First-principles data

At the PET-OMAD-S (machine-learned potential) level, AlPtPd₂ (No. 123) shows a lowest ω_opt(Γ) (< 0 if imaginary) of 100.2 cm-1, a mean linear thermal expansivity at 300 K of 10.36 10⁻⁶/K, an average Grüneisen parameter at 300 K of 2.241, a heat capacity at constant pressure (300 K) of 95.08 J/(mol K) and an entropy at 298.15 K of 134.20 J/(mol K).
At the PET-OMAD-S (machine-learned potential) level, InPO4 (I41/amd) shows a lowest ω_opt(Γ) (< 0 if imaginary) of 94.72 cm-1, a mean linear thermal expansivity at 300 K of 6.894 10⁻⁶/K, an α_⊥c(300 K) of 8.044 10⁻⁶/K, a linear thermal expansivity along c at 300 K of 4.596 10⁻⁶/K, an average Grüneisen parameter at 300 K of 1.119 and a heat capacity at constant pressure (300 K) of 103.02 J/(mol K).